According to hybrid DFT (HSE06), a Cl-for-O substitution in monoclinic ZrO2 in P21/c, monoclinic has a magnetic moment (q = +1) of 0 Bohr magnetons, a magnetic moment (q = 0) of 1 Bohr magnetons and a magnetic moment (q = -1) of 0 Bohr magnetons.
At the hybrid DFT (HSE06) level, a pair made of a Mg-for-Ti substitution and a vacant O site in rutile TiO2 (remark: sensitive to the host's soft mode; the host may rearrange around Mg_Ti–v_O(+2)) shows a magnetic moment (q = +2) of 0 Bohr magnetons.
According to hybrid DFT (HSE06), a pair made of a W-for-Hf substitution and a vacant O site in m-HfO2 (remark: some electrons of W_Hf–v_O(-3) may be the host's own) has a magnetic moment (q = -3) of 1 Bohr magnetons.
At the hybrid DFT (HSE06) level, a pair made of a S substitutional and a Sn substitutional in Ge shows a magnetic moment (q = +2) of 0 Bohr magnetons, a magnetic moment (q = +1) of 1 Bohr magnetons and a magnetic moment (q = 0) of 0 Bohr magnetons.